At the r2SCAN meta-GGA level, CaY2Rh3 (P4/mmm) shows an interband ε2 (0.5 eV) of 40, an interband ε2 (0.75 eV) of 35, an interband ε2 (1 eV) of 33, an interband ε2 (1.25 eV) of 19, an interband ε2 (1.5 eV) of 13 and an interband ε2 (2 eV) of 8.6.
At the DFT (PBEsol) level, Sn2Cd2PbSeTe4 (Cmmm) shows an energy of formation of -0.30 eV/atom.
According to HSE06 hybrid DFT, BaCoRuO5 (P-1) has a sizes of the largest moments within atomic spheres (Co) of 2.83 μB, a sizes of the largest moments within atomic spheres (Ru) of 1.56 μB and a sizes of the largest moments within atomic spheres (O) of 0.16 μB.
At the r2SCAN+rVV10 level, Ti(0001) on BN(0001) (layered boron nitride structure) (remark: this method failed its lab check) shows a work of separation of 0.91 J/m², a work of adhesion (at most twice the metal's surface energy) of 0.91 J/m² and a contact angle of 128 degrees.
At the G0W0@r2SCAN level, Y3ScO6 (Ia-3) shows a theoretical band gap by G0W0 of 5.95 eV.
At the r2SCAN+U level, NiMn2O4 (Imma) (at 300 K) shows a lattice thermal conductivity (a) of 23 W/(m K), a lattice thermal conductivity (b) of 18 W/(m K) and a lattice thermal conductivity (c) of 18 W/(m K).
According to r2SCAN meta-GGA, Fe2Ni3Pd2 (C2/m) has a nearest neighbours (Fe–Ni) of 2.49 Å and a nearest neighbours (Ni–Pd) of 2.56 Å.
At the r2SCAN meta-GGA level, CsBeNbSe4 (I-4) shows a shear modulus of 9 GPa and a Young's modulus of 22 GPa.